{"compound": "TiNiSi", "space_group": "No. 189", "system": "(10-10) surface plane, film 10.5 angstroms in thickness", "method": "r2SCAN", "D(E) averaged from about 0.2 eV below to about 0.2 eV above EF [states/eV per atom]": 0.707}